DFT results

compound; space group; system; functional; remark; result
3C-SiC; F-43m; Sr on Si's site; r2SCAN with HSE06 band edges; -; "zero-phonon line energy E_ZPL for capture of a hole by the defect with charge 0 1.18 eV; structural relaxation energy after a defect of charge 0 captures a hole 0.40 eV; mean phonon energy E_ph for capture of a hole by the 0 charge state 71 meV; classical activation energy for non-radiative capture of a hole by the defect with charge 0 0.38 eV; luminescence peak if a centre of charge 0 captures a hole radiatively 0.78 eV; emission FWHM at room temperature for hole capture in charge state 0 0.42 eV"
β-beryllia; -; H_i defect; r2SCAN with HSE06 band edges; -; "zero-phonon line energy E_ZPL for capture of a hole by the defect with charge -1 5.08 eV; structural relaxation energy after a defect of charge -1 captures a hole 2.28 eV; luminescence peak if a centre of charge -1 captures a hole radiatively 2.80 eV; emission FWHM at room temperature for hole capture in charge state -1 1.09 eV"
scandium tellurate (Sc2TeO6); P4_2/mnm; Sc_Te defect; r2SCAN with HSE06 band edges; -; "ZPL (e⁻ capture at q = -2) 2.96 eV; relaxation energy for electron capture in charge state -2 1.21 eV; average phonon energy ⟨ħω⟩ for electron trapping at a defect of charge -2 58 meV; lower bound to the Huang-Rhys S factor for electron capture at a centre in charge state -2 20.9; classical barrier height E_b for radiationless electron capture at defect charge -2 0.63 eV; luminescence band maximum for radiative capture of an electron by the defect with charge -2 1.75 eV"
rhombohedral BTO; -; H_i defect; DD-RSH-CAM; further charges may be stable; "zero-phonon line energy E_ZPL for capture of a hole by the defect with charge 0 3.59 eV; structural relaxation energy after a defect of charge 0 captures a hole 0.97 eV; mean phonon energy E_ph for capture of a hole by the 0 charge state 82 meV; HR factor S, lower limit (h⁺ capture, charge state 0) 11.8; luminescence peak if a centre of charge 0 captures a hole radiatively 2.63 eV"
Si2(CN2)N2; Aea2; Al_C defect; hybrid DFT (HSE06); further charges may be stable; "ZPL (e⁻ capture at q = 0) 3.64 eV; relaxation energy for electron capture in charge state 0 1.06 eV; average phonon energy ⟨ħω⟩ for electron trapping at a defect of charge 0 80 meV; classical barrier height E_b for radiationless electron capture at defect charge 0 1.56 eV; luminescence band maximum for radiative capture of an electron by the defect with charge 0 2.57 eV; emission linewidth at room temperature for electron capture by the 0 charge state 0.72 eV"
calcium orthogermanate (Ca2GeO4); Pnma; N_O defect, Wyck. 4c, x/a = 0.41, y/b = 0.25, z/c = 0.26; r2SCAN with HSE06 band edges; -; "zero-phonon line energy E_ZPL for capture of a hole by the defect with charge -1 2.81 eV; structural relaxation energy after a defect of charge -1 captures a hole 1.03 eV; mean phonon energy E_ph for capture of a hole by the -1 charge state 58 meV; HR factor S, lower limit (h⁺ capture, charge state -1) 17.6; luminescence peak if a centre of charge -1 captures a hole radiatively 1.78 eV"
ordered Sr0.25Ca0.75O; Pm-3m; N_O defect, 1b site (0.5, 0.5, 0.5); r2SCAN with HSE06 band edges; -; "ZPL (e⁻ capture at q = 0) 2.90 eV; relaxation energy for electron capture in charge state 0 0.91 eV; average phonon energy ⟨ħω⟩ for electron trapping at a defect of charge 0 49 meV; luminescence band maximum for radiative capture of an electron by the defect with charge 0 2.00 eV"
SrBi6O4(PO4)4; P-1; Li_Sr defect; r2SCAN with HSE06 band edges; further charges may be stable; "ZPL (e⁻ capture at q = 0) 4.10 eV; relaxation energy for electron capture in charge state 0 1.36 eV; average phonon energy ⟨ħω⟩ for electron trapping at a defect of charge 0 67 meV; classical barrier height E_b for radiationless electron capture at defect charge 0 1.38 eV; luminescence band maximum for radiative capture of an electron by the defect with charge 0 2.74 eV; emission linewidth at room temperature for electron capture by the 0 charge state 0.76 eV"
BaCaMgSbP; Cmc21; Sb vacancy; r2SCAN+rVV10 with HSE06 band edges; further charges may be stable; "ZPL (e⁻ capture at q = +2) 0.85 eV; relaxation energy for electron capture in charge state +2 0.26 eV; average phonon energy ⟨ħω⟩ for electron trapping at a defect of charge +2 23 meV; lower bound to the Huang-Rhys S factor for electron capture at a centre in charge state +2 11.2; classical barrier height E_b for radiationless electron capture at defect charge +2 0.33 eV; luminescence band maximum for radiative capture of an electron by the defect with charge +2 0.59 eV"
ScInS2; R-3m; Sn_In defect; r2SCAN with HSE06 band edges; -; "ZPL (e⁻ capture at q = -2) 0.43 eV; relaxation energy for electron capture in charge state -2 0.32 eV; average phonon energy ⟨ħω⟩ for electron trapping at a defect of charge -2 16 meV; lower bound to the Huang-Rhys S factor for electron capture at a centre in charge state -2 20.0; classical barrier height E_b for radiationless electron capture at defect charge -2 0.01 eV"
ScAl7N8; Cm; N vacancy, site 2a at 0.76 0 0.65; hybrid DFT (HSE06); further charges may be stable; "zero-phonon line energy E_ZPL for capture of a hole by the defect with charge 0 3.62 eV; structural relaxation energy after a defect of charge 0 captures a hole 0.67 eV; mean phonon energy E_ph for capture of a hole by the 0 charge state 73 meV; HR factor S, lower limit (h⁺ capture, charge state 0) 9.2; classical activation energy for non-radiative capture of a hole by the defect with charge 0 3.22 eV; luminescence peak if a centre of charge 0 captures a hole radiatively 2.95 eV"
La3ZnAlS7; P6_3; V_Al defect; r2SCAN with HSE06 band edges; further charges may be stable; "zero-phonon line energy E_ZPL for capture of a hole by the defect with charge 0 1.71 eV; structural relaxation energy after a defect of charge 0 captures a hole 1.16 eV"
brookite TiO2; Pbca; interstitial Ti; r2SCAN with HSE06 band edges; further charges may be stable; "zero-phonon line energy E_ZPL for capture of a hole by the defect with charge +3 3.19 eV; structural relaxation energy after a defect of charge +3 captures a hole 0.54 eV; mean phonon energy E_ph for capture of a hole by the +3 charge state 73 meV; HR factor S, lower limit (h⁺ capture, charge state +3) 7.4; classical activation energy for non-radiative capture of a hole by the defect with charge +3 3.23 eV; luminescence peak if a centre of charge +3 captures a hole radiatively 2.65 eV"
CaGe(BO3)2; R-3; F_O defect; r2SCAN with HSE06 band edges; -; "zero-phonon line energy E_ZPL for capture of a hole by the defect with charge -1 4.61 eV; structural relaxation energy after a defect of charge -1 captures a hole 1.74 eV; mean phonon energy E_ph for capture of a hole by the -1 charge state 69 meV; HR factor S, lower limit (h⁺ capture, charge state -1) 25.2; classical activation energy for non-radiative capture of a hole by the defect with charge -1 1.18 eV; luminescence peak if a centre of charge -1 captures a hole radiatively 2.87 eV"
CsOH·2H2O; Pca21; Sr on Cs's site, site 4a at 0.15 0.4 0.39; r2SCAN with HSE06 band edges; -; "zero-phonon line energy E_ZPL for capture of a hole by the defect with charge 0 5.92 eV; structural relaxation energy after a defect of charge 0 captures a hole 2.07 eV; luminescence peak if a centre of charge 0 captures a hole radiatively 3.85 eV; emission FWHM at room temperature for hole capture in charge state 0 1.07 eV"
Ba3In2P4; C2/c; P on In's site; r2SCAN+rVV10 with HSE06 band edges; -; "ZPL (e⁻ capture at q = +2) 1.16 eV; relaxation energy for electron capture in charge state +2 0.51 eV; average phonon energy ⟨ħω⟩ for electron trapping at a defect of charge +2 20 meV; lower bound to the Huang-Rhys S factor for electron capture at a centre in charge state +2 25.8; classical barrier height E_b for radiationless electron capture at defect charge +2 0.20 eV; luminescence band maximum for radiative capture of an electron by the defect with charge +2 0.65 eV"